Formula	Space group	Functional	Result
MnGeS3	C2	r²SCAN+rVV10	unit cell volume 889.6 Å³; number of atoms in the cell 40; volume per atom 22.24 Å³
CuBi2PtO6	R3	MACE-MPA-0 (machine-learned potential)	unit cell volume (hexagonal axes, Z = 3) 392.2 Å³; volume per atom 13.07 Å³